Calculated properties

crystal; space group; functional; theoretical gap of one spin [eV]
CrOSe₂U; C2/m; DFT-HSE06; 1.31
Cu₂F₆Rb₃; I4/mmm; DFT-HSE06; 3.91
O₄PtRh; I4₁md; DFT-HSE06; 1.20
AgC₄Ca₃O₁₂; C2; DFT-HSE06; 5.71
LaMnO₄Sr; Cmcm; DFT-HSE06; 4.13